Calculations on FeCoZnSi (P4/mmm) (1/1 superlattice) with r2SCAN meta-GGA yield a mean density of states in a window of roughly ±0.4 eV centred on E_F of 0.875 states/eV per atom. With r2SCAN meta-GGA, we obtain for CaLa2Cu2O6 (I4/mmm) an energy separation to the next valence band of the same spin of 0.00 eV.